Computed values

Task: estimate the DFT (r2SCAN) result for lead copper neptunium oxide (Pb2CuNpO8) (C2/m).
Answer: magnetic moment per formula unit 0.00 μB